First-principles data

Crystal, Space group, Theory, Remark, Result
NbCr2P, Cmcm, DFT-r2SCAN, -, bulk modulus 149 GPa
monoclinic La5V2O12, C2, r2SCAN+U, without LO-TO splitting, highest zone-center phonon 767 cm-1
Ba2InSnO6, Fm-3m, DFT-r2SCAN, -, colour CIELAB (L*) 28; colour CIELAB (a*) -1; colour CIELAB (b*) -11; colour CIELAB (C*) 11
orthorhombic Rh2IrPt2, Immm, DFT-r2SCAN, -, bulk modulus 297 GPa